First-principles data

Within PET-OMat-S (machine-learned potential), CdSnCs2I6 (P4/m) is found to have a conventional cell volume of 462.5 Å³, a number of formula units Z of 1 and a volume per atom of 46.25 Å³.
Within HSEsol, Ga3Cd2ZnV (C2/m) is found to have a conventional cell volume of 241.5 Å³ and a number of formula units Z of 2.
Within r2SCAN+rVV10, ordered In0.25Ga0.75Sb (P-43m) is found to have a conventional cell volume of 239.7 Å³, a number of atoms in the cell of 8 and a volume per atom of 29.96 Å³.
Within r2SCAN+rVV10, SbP (Pnma) is found to have a conventional cell volume of 200.5 Å³ and a number of formula units Z of 4.
Ta2O5 (Pmmn) was studied in PBEsol, where its conventional cell volume equals 193.8 Å³, its number of atoms in the cell equals 14 and its volume per atom equals 13.85 Å³.
Within RPBE, IrMo3 (P-6m2) is found to have a conventional cell volume (4 atoms) of 63.08 Å³.
Within r2SCAN, AlNi2Pd (P4/mmm) is found to have a conventional cell volume (Z = 1) of 48.82 Å³ and a volume per atom of 12.21 Å³.
Within HSE06, Pt2HfSi2 (I4/mmm) is found to have a conventional cell volume of 159.0 Å³ and a number of formula units Z of 2.
hcp Mg was studied in PBEsol, where its conventional cell volume equals 44.97 Å³ and its number of atoms in the cell equals 2.
TaRbF6 (Fm-3m) was studied in PBEsol, where its conventional cell volume (32 atoms) equals 827.3 Å³.
Within r2SCAN+U, HfCrSbO6 (P42nm) is found to have a conventional cell volume of 205.7 Å³, a number of formula units Z of 2 and a volume per atom of 11.43 Å³.
Within HSE06, VBaAsO6 (P312) is found to have a conventional cell volume (9 atoms) of 122.9 Å³.
Within SevenNet-0 (machine-learned potential), HgZn5SiO8 (Immm) is found to have a conventional cell volume of 338.0 Å³ and a number of formula units Z of 2.
Within TPSS, CoAgRu (Pmm2) is found to have a conventional cell volume of 83.53 Å³, a number of atoms in the cell of 6 and a volume per atom of 13.92 Å³.
Within MS-B86bl, SrN2 (I4/mmm) is found to have a conventional cell volume (6 atoms) of 94.81 Å³.
ZnSnO3 (Pnc2) was studied in MACE-MPA-0+D3(BJ) (machine-learned potential), where its conventional cell volume equals 225.7 Å³ and its number of atoms in the cell equals 20.